Computed values

crystal & symmetry & method & result \\
\hline
C2 Si3 & C2/m & GGA-PBEsol & unit cell volume (Z = 4) 233.5 Å³; volume per atom 11.68 Å³ \\
NaAu2Zn3 & P6/mmm & r²SCAN & unit cell volume 331.2 Å³; number of atoms in the cell 18 \\
Mg4AlIn3 & R-3m & DFT-LDA & unit cell volume (hexagonal axes) 511.8 Å³; number of atoms in the cell 24 \\
AgV2O6 & P-1 & r²SCAN & unit cell volume (9 atoms) 104.3 Å³ \\